Simulation summary

InGa₅NP₄As (space group R3) was studied in GFN1-xTB (tight binding), where its S-wave velocity of the polycrystalline material equals 2.878 km/s and its elastic Debye temperature θ_D equals 344.0 K.

Within r2SCAN meta-GGA, a (102)-oriented Nb₁₉Ge₅ surface (space group Pmmm) is found to have an E_surf of 2.2 J/m².